Computed values

Formula, Space group, System, Functional, Remark, Result, lab value
KBiSn2O6, P4mm, -, HSE06, -, formation energy -1.5 eV/atom, -
rucklidgeite (PbBi2Te4), R-3m, -, HSE06+SOC, -, undoped carriers of each sign (300 K) 7.4e+17 per cm³; undoped carriers of each sign (600 K) 6.9e+18 per cm³; undoped carriers of each sign (900 K) 2.2e+19 per cm³, -
VGdB4, "Pbam, orthorhombic", -, r²SCAN, -, log moment slope with log volume 0.13; hydrostatic bulk modulus 206 GPa, -
YPbLiF6, "P-31c, trigonal", -, r²SCAN, -, energy above hull 116 meV/atom; cohesive energy 4.99 eV/atom; density 4.97 g/cm³; formation energy with spin-orbit coupling -3.411 eV/atom, -
Cu2Lu2O2SeS, "P4mm, tetragonal", -, r²SCAN, -, mean Bader basin volume (Lu) 12.8 Å³; mean Bader basin volume (Cu) 12.5 Å³; mean Bader basin volume (O) 11.8 Å³; mean Bader basin volume (Se) 25.8 Å³; mean Bader basin volume (S) 21.6 Å³, -
MgCuInSn, P3m1, -, LDA, -, volume 21 Å³/atom, -
HgAlCl4, P-1, -, r2SCAN+rVV10, -, energy above hull 2 meV/atom; cohesive energy 3.10 eV/atom; density 3.87 g/cm³; formation energy with spin-orbit coupling -1.476 eV/atom, -
magnesium boron nitride, "P4/mmm, tetragonal", hole-type charge carriers, HSE06+SOC, -, Seebeck coefficient at 900 K (doping 1e+18 per cm³) 787 μV/K; Seebeck coefficient at 900 K (doping 1e+19 per cm³) 606 μV/K; Seebeck coefficient at 900 K (doping 1e+20 per cm³) 408 μV/K; Seebeck coefficient at 900 K (doping 1e+21 per cm³) 211 μV/K, -
Nb3O2Cl5, "Pnnm, orthorhombic", -, r²SCAN, -, hole mass (along a) 3.7 m_e; hole mass (along b) 3.8 m_e; hole mass (along c) 12 m_e, -
Al2W5V, "P-4m2, tetragonal", -, r²SCAN, -, elastic constant (C11) 511 GPa; elastic constant (C12) 121 GPa; elastic constant (C13) 133 GPa; elastic constant (C33) 482 GPa; elastic constant (C44) 126 GPa; elastic constant (C66) 114 GPa, -
hexagonal diamond Si, P63/mmc, "-3.6% biaxial strain in the (11-20) plane, other dimensions held", SCC-DFTB (tight binding), -, "energy relative to the unstrained cell 42.61 meV/atom; mean in-plane stress, positive in tension -9.966 GPa", -
Au9Mg3Y2, "C222, orthorhombic", -, r²SCAN, -, states at the Fermi level per eV per atom of its element (Y 4d) 0.95; states at the Fermi level per eV per atom of its element (Au 5d) 0.054, -
Ba2Cu2ThS5, C2/m, "(001) surface, ending in Cu over BaS, from the bulk band edges", r²SCAN, -, surface ionization energy 4.0 eV, -
Bi2Zn, "P-3m1, trigonal", -, r²SCAN, -, mean Fermi velocity 7.760 10⁵ m/s, -
GeTa3S6, "P6_3/mcm, hexagonal", -, r²SCAN, -, "electrons per atom (filled shells, Ge 4s) 1.9; band centre from the Fermi level (filled shells, Ge 4s) -7.00 eV; electrons per atom (filled shells, Ge 4p) 1.8; electrons per atom (filled shells, Ta 5d) 4.0; electrons per atom (filled shells, S 3p) 4.4; band centre from the Fermi level (filled shells, S 3p) -3.95 eV", -
LaCoAl5, P4/mmm, at 4.5 GPa, HSE06, without LO-TO splitting, highest zone-center phonon 406 cm-1, -
IrLa2, "Pnma, orthorhombic", Ir-193 Mossbauer data, r²SCAN, -, isomer shift against Ir metal (Ir) 2.57 mm/s, -
ScFe2/GaN(0001) Schottky contact, -, -, r2SCAN with HSE06 band edges, this method failed its lab check, electron barrier 0.88 eV; hole barrier 2.27 eV, -
BaPdTeO6, P312, -, r²SCAN, -, powder d 7.54 pm/V; largest d with pump and harmonic polarised alike 10.9 pm/V; Miller ratio 0.189 pm/V, -
Cd6Se2TeS3, "P1, triclinic", -, GAM, -, volume 30 Å³/atom, -
NbTi2C(110) surface, "C2/m, monoclinic", slab thickness = 10.3 Å, r2SCAN+rVV10, -, work function 3.4 eV, -
TaThGaBaN3, "Cmcm, orthorhombic", -, r²SCAN, -, volume 18 Å³/atom, -
MoTa2O6(110) surface, "P4_2/mnm, tetragonal", -, r²SCAN, -, work function 4.2 eV, -
SnK2O2, "P-1, triclinic", -, HSE06 with spin-orbit coupling, -, density-of-states mass of the n side's electrons 0.92 mₑ; computed excess of its least direct gap over that gap 0.00 eV, -
platinum disulfide, "R-3m, rhombohedral", -, r2SCAN+rVV10, -, rms displacement along one axis at 298 K (Pt) 0.085 Å; rms displacement along one axis at 298 K (S) 0.095 Å, -
PrSF, P4/nmm, -, r²SCAN, -, electron effective mass 0.40 m_e, -
PuInK2Cl6, "P2_1/c, monoclinic", -, r2SCAN+U, -, energy above hull 44 meV/atom; density 3.34 g/cm³, -
B2NP, P3m1, +1% biaxial strain in the (10-10) plane, N12, -, "energy relative to the unstrained cell 2.879 meV/atom; mean in-plane stress, positive in tension 5.673 GPa", -
a-ZnAlGaOx (Zn:Al:Ga = 40:31:29), -, -, r2SCAN+rVV10, a learned potential made the glass, Cahill-Pohl minimum thermal conductivity at 300 K 1.1 W/(m K); Cahill-Pohl minimum thermal conductivity at high temperature 1.2 W/(m K); longitudinal speed of sound 5.68 km/s; transverse speed of sound 3.01 km/s, -
TaTiCN, "R-3m, rhombohedral", -, PET-OMAD-S (machine-learned potential), -, formation energy -1.2 eV/atom, -
tetragonal strontium stannate, -, -, r²SCAN, -, energy above hull 7 meV/atom; cohesive energy 5.19 eV/atom; density 6.38 g/cm³; formation energy with spin-orbit coupling -2.470 eV/atom, "SrSnO3 (orthorhombic, Pnma): density 6.56 g/cm³ (powder, X-ray density)"
NiFr2H4, "I4/mmm, tetragonal", -, PET-MAD-S 1.6 (machine-learned potential), -, lowest optical phonon at the zone centre (negative if imaginary) 36.10 cm⁻¹, -